{"compound": "YFe2Si2B", "space_group": "P4/mmm", "method": "DFT (r2SCAN)", "electric field gradient (EFG) V_zz at boron nuclei [×10²¹ V/m²]": 1.42, "EFG asymmetry parameter η at the B site": 0.00, "unsigned quadrupole coupling constant (QCC) of B [MHz]": 1.40, "highest B NQR frequency [MHz]": 0.698}
{"compound": "Te(10-10) [P3121]/AlF3(11-20) [R-3c] heterointerface", "method": "r2SCAN+rVV10 with HSE06 band edges", "valence band offset ΔE_v (positive if lower in AlF3) [eV]": 9.12, "conduction band offset ΔE_c (positive if lower in AlF3) [eV]": -1.22}
{"compound": "ZrSn2Se6", "space_group": "P-3m1", "system": "neutral interstitial Se (Se_{i}), 36-atom cell, from the pure elements", "method": "rev-vdW-DF2", "remark": "doubtful: it includes the strain energy of another functional's geometry", "ΔE_f [eV]": 1.49}
{"compound": "NpAm6O12", "space_group": "R-3", "method": "DFT (r2SCAN)", "rms displacement of Np along c at 298 K [Å]": 0.058, "rms displacement of Np perpendicular to c at 298 K [Å]": 0.055, "rms displacement of Am along c at 298 K [Å]": 0.065, "rms displacement of Am perpendicular to c at 298 K [Å]": 0.065, "rms displacement of O along c at 298 K [Å]": 0.085, "rms displacement of O perpendicular to c at 298 K [Å]": 0.086}